Calculated properties

| compound | symmetry | theory | result |
|---|---|---|---|
| TiAg4 | I4/m, tetragonal | r2SCAN | hull distance 72 meV per atom; E_coh 3.18 eV/atom; density of states at the Fermi level 0.30 per eV per atom; γ_band 3.55 mJ/(mol K²); D_calc 9.36 g cm⁻³ |
| HoNi2B2C | I4/mmm, tetragonal | r2SCAN | hull distance 0.0 meV per atom; density of states at the Fermi level 0.54 per eV per atom; γ_band 7.68 mJ/(mol K²); D_calc 8.23 g cm⁻³ |